compound  space group  case  method  remark  result
K4HfTi3S8  R-3m  -  PET-MAD-S 1.6 (machine-learned potential)  -  bulk modulus 60 GPa
rock-salt lanthanum mononitride  -  n-type carriers  r²SCAN with spin–orbit coupling  The undoped crystal's own electrons and holes change the coefficient by 10 μV/K or more up to 10¹⁹ per cm³ at 300 K, up to 10²⁰ at 600 K and up to 10²⁰ at 900 K, and the second set's often at heavier doping and lower temperature too. Those values hang on the gap, and on giving electrons and holes the same relaxation time. r2SCAN usually makes a gap too narrow. HSE06 gives these bands a gap of 0.65 eV  highest power factor over relaxation time (300 K) 8.8 ×10¹⁰ W/(m K² s); highest power factor over relaxation time (600 K) 24 ×10¹⁰ W/(m K² s); highest power factor over relaxation time (900 K) 43 ×10¹⁰ W/(m K² s)